First-principles data

Formula & Space group & Theory & Result \\
\hline
Lu2Ni8ZnAu & P-4m2 & DFT (PBEsol) & unit cell volume (Z = 1) 156.2 Å³; volume per atom 13.01 Å³ \\
tetragonal Ni9 Si2 Tm1 & I4$_{1}$/amd & DFT (PBE) & conventional cell volume 580.3 Å³; number of formula units Z 4; volume per atom 12.09 Å³ \\
Ta$_{4}$VTi$_{5}$ & P4/mmm, tetragonal & DFT (PBEsol) & cell volume V (10 atoms) 164.2 Å³ \\
SrGeBr$_{6}$ & Fm$\bar{3}$m, cubic & PET-MAD-S 1.6 (machine-learned potential) & conventional cell volume (Z = 4) 1326 Å³ \\
orthorhombic perovskite BaTiO$_{3}$ & - & DFT (PBE) & unit cell volume 134.7 Å³; number of atoms in the cell 10 \\
WHfSTe$_{3}$ & P$\bar{3}$m1, trigonal & rev-vdW-DF2 & cell volume V (Z = 2) 306.4 Å³ \\
LiMn$_{6}$Ga$_{4}$Sn$_{2}$ & Amm2, orthorhombic & DFT (r2SCAN) & conventional cell volume (26 atoms) 426.9 Å³ \\
Pt5InP & P4/mmm & DFT (r2SCAN) & volume of the unit cell 110.3 Å³; number of formula units Z 1 \\
CS2 & R-3c & r2SCAN+rVV10 & unit-cell volume (hexagonal axes, Z = 24) 1850 Å³; volume per atom 25.69 Å³ \\
2H-barium nickel trioxide & #194 & DFT (PBEsol) & unit cell volume (Z = 2) 129.1 Å³ \\
PbB$_{2}$ZrS$_{6}$ & R$\bar{3}$, rhombohedral & DFT-LDA & unit cell volume (hexagonal axes) 620.7 Å³; number of formula units Z 3 \\
rock-salt BaTe & Fm-3m & DFT (r2SCAN) & unit cell volume (Z = 4) 352.6 Å³ \\
cubic K$_{3}$Bi & - & DFT (PBEsol) & volume of the unit cell 624.3 Å³; number of formula units Z 4 \\
Zr$_{2}$Zn$_{3}$Ga & R$\bar{3}$m, rhombohedral & DFT (r2SCAN) & unit cell volume (hexagonal axes) 299.7 Å³; number of atoms in the cell 18; volume per atom 16.65 Å³ \\
Mg$_{3}$In$_{2}$N & R$\bar{3}$m, rhombohedral & DFT (r2SCAN) & volume of the unit cell (hexagonal axes) 338.9 Å³; number of formula units Z 3 \\
Li4Au2InSn & I-42d & DFT (r2SCAN) & unit cell volume 544.0 Å³; number of atoms in the cell 32 \\
Li$_{3}$Si$_{2}$ & P4/mbm, tetragonal & MACE-MPA-0 (machine-learned potential) & cell volume V (10 atoms) 153.6 Å³; volume per atom 15.36 Å³ \\
Zr$_{3}$CN$_{2}$ & P$\bar{3}$m1, trigonal & PET-OMAD-S (machine-learned potential) & unit-cell volume (6 atoms) 72.64 Å³; volume per atom 12.11 Å³ \\
ordered ZnSe$_{0.5}$Te$_{0.5}$ & P$\bar{4}$m2, tetragonal & DFT (PBEsol) & volume of the conventional unit cell (4 atoms) 100.5 Å³ \\
UCu$_{4}$Ag & F$\bar{4}$3m, cubic & DFT (r2SCAN) & volume of the conventional unit cell (Z = 4) 364.6 Å³ \\
TiMoAl6 & P4/mmm & PET-OMat-S (machine-learned potential) & unit cell volume (8 atoms) 123.2 Å³; volume per atom 15.40 Å³ \\
gittinsite (CaZrSi$_{2}$O$_{7}$) & - & MACE-MPA-0 (machine-learned potential) & cell volume (22 atoms) 283.5 Å³ \\
C$_{2}$H$_{18}$CdN$_{2}$O$_{12}$S$_{2}$ & P$\bar{1}$, triclinic & HSE06+D3 & unit-cell volume (Z = 1) 326.8 Å³; volume per atom 8.831 Å³ \\
Cs2LiMn(CN)6 & Fm-3m & DFT (r2SCAN) & volume of the unit cell (64 atoms) 1199 Å³ \\
K2Li3InO4 & Ibam & DFT (r2SCAN) & unit cell volume 560.0 Å³; number of atoms in the cell 40 \\
MgCu$_{2}$ & I4/mmm, tetragonal & DFT (r2SCAN) & conventional cell volume 83.06 Å³; number of formula units Z 2 \\
Mg3Pt2Cu & Cmmm & hybrid DFT (HSE06) & conventional cell volume (12 atoms) 187.3 Å³ \\
Na$_{2}$Ag$_{4}$S$_{3}$ & C2/m, monoclinic & DFT (r2SCAN) & volume of the unit cell 728.6 Å³; number of atoms in the cell 36; volume per atom 20.24 Å³ \\
MgCdSi$_{2}$As$_{2}$P$_{2}$ & P1, triclinic & DFT (r2SCAN) & conventional cell volume 177.9 Å³; number of formula units Z 1; volume per atom 22.24 Å³ \\
CaCu$_{4}$As$_{3}$ & P4/mmm, tetragonal & DFT (r2SCAN) & cell volume (8 atoms) 133.4 Å³ \\
Mg$_{2}$NiGe & P6$_{3}$/mmc, hexagonal & DFT (r2SCAN) & volume of the conventional unit cell 135.0 Å³; number of formula units Z 2 \\
GaVO$_{4}$ & C2/m, monoclinic & r2SCAN+D3(BJ)-ATM & cell volume V (Z = 4) 269.9 Å³; volume per atom 11.25 Å³ \\